r²SCAN+rVV10 gives monoclinic KHgAuS2 (potassium mercury gold sulfide) (No. 13) a me* (DOS) of 1.3 m_0, an effective density of states at the conduction band edge at 300 K of 3.7e+19 cm⁻³, an energy of the next conduction band above the lowest one of 0.00 eV, a hole effective mass of 0.86 m_0, a valence band DOS mass of 0.84 m_0 and an effective density of states in the valence band at 300 K of 1.9e+19 cm⁻³.